{"formula": "ZnInAsSe", "sg": "R3m, no. 160", "xc": "HSE06 hybrid DFT", "unit cell volume (hexagonal axes, Z = 3) [Å³]": 312.8}
{"formula": "YPt4B", "sg": "P6/mmm, no. 191", "xc": "r2SCAN meta-GGA", "unit-cell volume (Z = 2) [Å³]": 193.3, "volume per atom [Å³]": 16.11}
{"formula": "ZrMoN2", "sg": "P-6m2, no. 187", "xc": "r2SCAN meta-GGA", "conventional cell volume (4 atoms) [Å³]": 43.80}
{"formula": "MgCd2HgTe4", "sg": "Pm, no. 6", "xc": "PET-OMat-S (machine-learned potential)", "cell volume (8 atoms) [Å³]": 287.9}
{"formula": "Pd2Ge", "sg": "Pnma", "xc": "PET-OMat-S (machine-learned potential)", "volume of the conventional unit cell [Å³]": 186.0, "number of atoms in the cell": 12}
{"formula": "In2GaAlAs4", "sg": "R3m, no. 160", "xc": "PBE+D3(BJ)", "conventional cell volume (hexagonal axes, 24 atoms) [Å³]": 619.7}
{"formula": "Nd2Rh3Al9", "sg": "Cmcm, no. 63", "xc": "DFT (PBEsol)", "volume of the unit cell [Å³]": 944.7, "number of formula units Z": 4}
{"formula": "Sc2PS", "sg": "R-3m", "xc": "r2SCAN meta-GGA", "volume of the conventional unit cell (hexagonal axes) [Å³]": 219.6, "number of formula units Z": 3}
{"formula": "SnSSe", "sg": "P63mc", "xc": "PBE+D3(BJ)", "unit cell volume [Å³]": 137.3, "number of formula units Z": 2, "volume per atom [Å³]": 22.88}
{"formula": "NaCd4SbP2", "sg": "R-3m, no. 166", "xc": "r²SCAN+rVV10", "volume of the unit cell (hexagonal axes) [Å³]": 583.2, "number of atoms in the cell": 24}
{"formula": "Ba7Nb4MoO20", "sg": "P3m1, no. 156", "xc": "r2SCAN meta-GGA", "cell volume V [Å³]": 497.0, "number of atoms in the cell": 32}
{"formula": "sodium germanate", "sg": "Cmc21, no. 36", "xc": "r²SCAN+U", "volume of the unit cell [Å³]": 330.0, "number of formula units Z": 4, "volume per atom [Å³]": 13.75}